Within SevenNet-l3i5 (machine-learned potential), ZrMnRh2 (P4/mmm) is found to have a volume of the conventional unit cell (4 atoms) of 63.41 Å³ and a volume per atom of 15.85 Å³.
Cs2PbF6 (Fm-3m) was studied in PET-MAD-S 1.6 (machine-learned potential), where its volume of the conventional unit cell (36 atoms) equals 802.2 Å³.
Pr4Mn3GeO12 (P-1) was studied in DFT-HSE06, where its volume of the conventional unit cell equals 243.0 Å³ and its number of atoms in the cell equals 20.
Within r2SCAN+rVV10, K2NdTmS4 (P2/m) is found to have a volume of the conventional unit cell of 208.4 Å³ and a number of formula units Z of 1.
Within DFT-r2SCAN, AuRh3 (P-6m2) is found to have a volume of the conventional unit cell (Z = 1) of 59.01 Å³.
Within DFT-r2SCAN, Er4BiSb3 (Pm-3m) is found to have a volume of the conventional unit cell (Z = 1) of 234.3 Å³ and a volume per atom of 29.29 Å³.
Within r2SCAN+rVV10, Ca2CdN2 (I4/mmm) is found to have a volume of the conventional unit cell (Z = 2) of 169.3 Å³ and a volume per atom of 16.93 Å³.
Within PET-OMat-S (machine-learned potential), orthorhombic CaTiO3 (Pnma) is found to have a volume of the conventional unit cell (Z = 4) of 229.0 Å³.
BaSnTi2O6 (I4mm) was studied in DFT-PBE, where its volume of the conventional unit cell equals 295.3 Å³ and its number of atoms in the cell equals 20.
Within PBE+D3(BJ), GaPS2Te2 (C2) is found to have a volume of the conventional unit cell of 338.8 Å³ and a number of atoms in the cell of 12.
Within DFT-r2SCAN, Tl2SiCl6 (Fm-3m) is found to have a volume of the conventional unit cell (36 atoms) of 923.8 Å³.
N2O4 (P21/c) was studied in r2SCAN+rVV10, where its volume of the conventional unit cell equals 146.3 Å³, its number of formula units Z equals 2 and its volume per atom equals 12.19 Å³.
VW3NiSi7 (Pmm2) was studied in DFT-PBEsol, where its volume of the conventional unit cell equals 180.8 Å³, its number of atoms in the cell equals 12 and its volume per atom equals 15.06 Å³.
CsAlSeS (Ama2) was studied in TM, where its volume of the conventional unit cell (Z = 4) equals 557.2 Å³.
Within DFT-PBEsol, Ca4AlGa3O10 (Fmm2) is found to have a volume of the conventional unit cell of 864.8 Å³ and a number of formula units Z of 4.
BaMgAl3 (F222) was studied in DFT (LDA), where its volume of the conventional unit cell equals 476.3 Å³ and its number of atoms in the cell equals 20.
La2AgIn (Fm-3m) was studied in DFT-r2SCAN, where its volume of the conventional unit cell (Z = 4) equals 477.4 Å³.
TiNbC (P3m1) was studied in DFT-r2SCAN, where its volume of the conventional unit cell (Z = 1) equals 40.77 Å³.
Within r2SCAN+D3(BJ), TaNb3C2Se4 (Cm) is found to have a volume of the conventional unit cell of 346.1 Å³ and a number of formula units Z of 2.
Within PET-OMAD-S (machine-learned potential), Sc8Pt4Cu2ZnCd (P2/m) is found to have a volume of the conventional unit cell (16 atoms) of 279.2 Å³.
Within PET-OMAD-S (machine-learned potential), Cd3Cu (Pmm2) is found to have a volume of the conventional unit cell of 71.01 Å³ and a number of formula units Z of 1.
Within r2SCAN+rVV10, Ti2Rh2Co3Ni (Fmmm) is found to have a volume of the conventional unit cell of 385.2 Å³ and a number of atoms in the cell of 32.
GeZn2O3 (P3m1) was studied in DFT-r2SCAN, where its volume of the conventional unit cell (12 atoms) equals 162.4 Å³.
In3AlAs4 (I-42m) was studied in r2SCAN+rVV10, where its volume of the conventional unit cell equals 425.6 Å³ and its number of formula units Z equals 2.
Within MACE-MPA-0 (machine-learned potential), vacancy-ordered double perovskite Rb2PdCl6 (Fm-3m) is found to have a volume of the conventional unit cell of 1074 Å³ and a number of atoms in the cell of 36.
AgAu3Hg4Se4 (P-1) was studied in DFT-PBEsol, where its volume of the conventional unit cell (Z = 1) equals 307.0 Å³ and its volume per atom equals 25.59 Å³.
TiTaSi4 (F222) was studied in DFT-PBEsol, where its volume of the conventional unit cell (24 atoms) equals 337.6 Å³.
ZrPdTe2S2 (P2/m) was studied in DFT-PBEsol, where its volume of the conventional unit cell (Z = 1) equals 132.3 Å³ and its volume per atom equals 22.05 Å³.
InAl2P3 (I-4m2) was studied in DFT-PBEsol, where its volume of the conventional unit cell equals 263.1 Å³ and its number of atoms in the cell equals 12.
Sc2Ta2AuAg (Cm) was studied in DFT-PBE, where its volume of the conventional unit cell equals 231.4 Å³ and its number of formula units Z equals 2.
Within WC, Al5PSb2As2 (Cm) is found to have a volume of the conventional unit cell (20 atoms) of 499.6 Å³.
ZrTiPt (Imma) was studied in DFT-r2SCAN, where its volume of the conventional unit cell (Z = 4) equals 214.3 Å³.